{"compound": "SrIrSiO6", "space_group": "P312", "method": "r2SCAN", "electron effective mass in the ab plane [m0]": 2.0, "conduction-band effective mass along c [m0]": 2.9}
{"compound": "hausmannite (manganomanganic oxide)", "method": "AM05", "remark": "in its own antiferromagnetic order", "net magnetic moment μ [μB per atom]": 0.0, "observed": "saturation moment per atom = 0.267 μB (in a field of 10 kOe)"}
{"compound": "Ni(111) on a SrHfO3(001) substrate", "method": "r²SCAN+rVV10 with HSE06 band edges", "electron Schottky barrier [eV]": 2.28}
{"compound": "Hf6NiRh5", "space_group": "Immm", "method": "r2SCAN", "resistivity–mean free path product along the worst axis [×10⁻¹⁶ Ω m²]": 16.8}
{"compound": "AgBi4Te7", "space_group": "P-3m1", "method": "r²SCAN+rVV10", "N(E_F) [per eV per atom]": 0.56}
{"compound": "NiPtZn6", "space_group": "Fmmm", "method": "r2SCAN", "absorption cross section per unit volume of a small sphere in water from 400 to 700 nm [μm²/μm³]": 16, "absorption cross section per unit volume of a small sphere in water from 700 to 1350 nm [μm²/μm³]": 3.2}
{"compound": "Ba3Si2B6O16", "space_group": "P-1", "method": "r²SCAN+rVV10", "modulus of rigidity [GPa]": 54, "elastic modulus (E) [GPa]": 136}
{"compound": "RhPd2", "space_group": "Immm", "method": "r2SCAN", "electric field gradient (EFG) V_zz at rhodium nuclei [×10²¹ V/m²]": 1.45, "Rh-site field-gradient asymmetry parameter": 0.31, "electric field gradient (EFG) V_zz at palladium nuclei [×10²¹ V/m²]": 0.92, "Pd-site field-gradient asymmetry parameter": 0.71, "magnitude of C_Q(Pd) [MHz]": 14.7, "highest-frequency Pd NQR line [MHz]": 4.08}
{"compound": "Y2MgPt4Si3", "space_group": "P-4m2", "method": "r2SCAN", "unscreened plasma frequency [eV]": 4.28, "RMS Fermi velocity [×10⁵ m/s]": 5.32, "resistivity–mean free path product (ρλ) [×10⁻¹⁶ Ω m²]": 14.5, "minimum plasma frequency [eV]": 3.11, "maximum plasma frequency [eV]": 4.76, "electrical resistivity times electron mean free path (ρ·λ) for transport along the best axis [×10⁻¹⁶ Ω m²]": 11.6}
{"compound": "InGa7As8", "space_group": "F-43m", "system": "As on Ga's site, site 24g at 0.0 0.25 0.25, in the growth that favours it most", "method": "r²SCAN with HSE06 band edges", "remark": "further charges may be stable", "formation energy in the +1 charge state with the Fermi level at the valence band maximum [eV]": 0.78, "formation energy in the 0 charge state with the Fermi level at the valence band maximum [eV]": 1.39}
{"compound": "Zn2Ge3O8", "space_group": "C2/m", "system": "at 600 K", "method": "r2SCAN", "frequency at 50% cumulative lattice thermal conductivity for 100 nm grains [cm^-1]": 84, "frequency at 90% cumulative lattice thermal conductivity for 100 nm grains [cm^-1]": 328}
{"compound": "YAl2N3", "space_group": "Cmc21", "method": "HSE06", "high-frequency dielectric constant": 4.84, "refractive index (RI)": 2.20, "birefringence magnitude": 0.025, "reflectance in the transparent region below the gap": 0.141, "electronic contribution to the polarizability [Å³ per formula unit]": 9.98}
{"compound": "Cu6Hg3Sb4S12", "space_group": "R3", "method": "r2SCAN", "C15 [GPa]": -5.6}
{"compound": "Rh4Zn3Si", "space_group": "R-3m", "method": "r2SCAN", "bulk modulus B_0 [GPa]": 213}
{"compound": "Hf4GePN2", "space_group": "P-6m2", "method": "r2SCAN", "interband contribution to ε_2 at 0.5 eV": 42, "interband contribution to ε_2 at 0.75 eV": 42, "interband contribution to ε_2 at 1 eV": 35, "interband contribution to ε_2 at 1.25 eV": 32, "interband contribution to ε_2 at 1.5 eV": 27, "interband contribution to ε_2 at 2 eV": 21}
{"compound": "I-42d MgSiAs2(101) on I-42d AgInS2(101), fit 2", "method": "HSE06", "remark": "this method missed its lab check", "valence-band edge of the film above that of the substrate [eV]": -0.05, "conduction-band edge of the film above that of the substrate [eV]": 0.25}
{"compound": "GaCr(BO3)2", "space_group": "R-3", "method": "r²SCAN+U", "root-mean-square displacement of oxygen along the c axis at 298 K [Å]": 0.073, "root-mean-square displacement of oxygen perpendicular to the c axis at 298 K [Å]": 0.059}
{"compound": "Li6Mg3Tl", "space_group": "P21/m", "method": "r2SCAN", "real part of the dielectric function at 633 nm": -16, "imaginary permittivity ε″ at 633 nm": 14}
{"compound": "Ca3AlN3", "space_group": "P21/c", "system": "Al_{N} center, site 4e at 0.34 0.07 0.68", "method": "r²SCAN with HSE06 band edges", "zero-phonon energy for electron capture at a centre of charge +4 [eV]": 2.08, "relaxation energy for electron capture in charge state +4 [eV]": 0.62, "average phonon energy for electron capture in charge state +4 [meV]": 55, "lower limit of the Huang-Rhys parameter for electron capture at q = +4": 11.4, "classical electron capture barrier ΔE_b (initial charge +4) [eV]": 0.84, "luminescence band maximum for radiative capture of an electron by the defect with charge +4 [eV]": 1.45}
{"compound": "C12H8N2O6S", "space_group": "Pmn21", "method": "r²SCAN+rVV10", "effective mass of holes in the c direction [m0]": 9.2, "hole eff. mass (b direction) [m0]": 14}
{"compound": "Zn4Se3S", "space_group": "R3m", "system": "Ni on Zn's site, site 3a at 0 0 0.25", "method": "r²SCAN with HSE06 band edges", "charge-state transition level (1+/0) referenced to the VBM [eV]": 0.23, "charge-state transition level (1+/0) under the CBM [eV]": 2.25, "charge-state transition level (0/1-) referenced to the VBM [eV]": 1.85, "charge-state transition level (0/1-) under the CBM [eV]": 0.62}
{"compound": "Fe3CoMnNi", "space_group": "P4mm", "system": "+1.6% biaxial strain in the (001) plane, other dimensions held", "method": "PBEsol", "N(E) within ~0.2 eV of E_F [states/eV per atom]": 1.309, "DOS spin polarization near E_F [%]": -23.61, "largest atomic spin magnetic moment [μ_B]": 2.778, "⟨σ_∥⟩ (tension positive) [GPa]": 6.371}
{"compound": "BaAl2SnO6", "space_group": "R-3", "method": "MACE-MPA-0+D3(BJ) (machine-learned potential)", "lowest ω_opt(Γ) (< 0 if imaginary) [cm^-1]": 65.04}
{"compound": "C17H17ClN2O3", "space_group": "P-1", "method": "HSE06", "calculated electronic band gap [eV]": 3.5}